- SrZnOTe (P63mc), carriers: holes: PBEsol, with HSE06's band energies acoustic phonons' share of the holes' resistance, to the nearest 5% 5 %, holes' density-of-states mass on HSE06's bands 0.59 mₑ